compound & symmetry & case & theory & remark & largest spin moment on one atom [μB] \\
\hline
VMg$_2$I$_6$ & P$\bar{3}$1m & - & vdW-DF2 & - & 2.618 \\
Ga4Al2P5As & P3m1 & neutral Ga vacancy (site 2 of 4), 36-atom cell & r2SCAN meta-GGA & - & 0.321 \\
MoV$_2$Se$_6$ & P$\bar{6}$m2 & - & HSE06 hybrid DFT & - & 1.288 \\
NiFe$_2$Mn & I4/mmm & biaxially strained by +2% in the (001) plane, cell otherwise fixed & HSE12s & - & 4.185 \\
Cd2MnI5Cl & Cm & -1.5% uniaxial strain along [100] & LDA+U & - & 4.546 \\
Fe$_2$Sr$_2$OS$_2$Br$_2$ & I4/mmm & - & HSE06 hybrid DFT & - & 3.605 \\
OsLaRa$_2$O$_6$ & Fm$\bar{3}$m & (110) slab, 6.1 Å thin film & HSEsol & not the ground state & 1.444 \\
V$_2$CaO$_5$ & P2$_1$/m & - & r2SCAN meta-GGA & - & 0.768 \\